With HSE, we obtain for InGa4Al2As7 [R3m] a theoretical band gap of 1.17 eV.

Calculations on CdIn₂SnAs₄ [I4̄2m, no. 121] with HSE06+D3 yield a theoretical band gap of 0.51 eV.